DFT results

Within PET-OMat-S (machine-learned potential), Br1 Cl3 Cs2 Yb1 (Immm) is found to have a volume of the unit cell (14 atoms) of 523.2 Å³. Within DFT (PBEsol), Ir1 N3 Sr3 (P6₃/m) is found to have a volume of the unit cell (Z = 2) of 263.4 Å³ and a volume per atom of 18.81 Å³. Ag1 S1 Tl1 (Pnma) was studied in DFT (r2SCAN), where its volume of the unit cell (12 atoms) equals 291.8 Å³. Ag6 F12 Ru1 (R3̄) was studied in DFT (r2SCAN), where its volume of the unit cell (hexagonal axes) equals 861.3 Å³ and its number of atoms in the cell equals 57. Within DFT (r2SCAN), MoFeNi (C2/m) is found to have a volume of the unit cell (12 atoms) of 150.0 Å³ and a volume per atom of 12.50 Å³. Within HSE12, In1 Pt1 Rh1 Sc1 (F4̄3m) is found to have a volume of the unit cell (Z = 4) of 269.1 Å³ and a volume per atom of 16.82 Å³. Within PET-OMat-S (machine-learned potential), Hg2 Se1 Te3 Zn2 (P3m1) is found to have a volume of the unit cell of 253.4 Å³ and a number of formula units Z of 1. As2 Ba3 Sb1 (P6̄2m) was studied in r2SCAN+D3(BJ), where its volume of the unit cell (Z = 2) equals 458.1 Å³.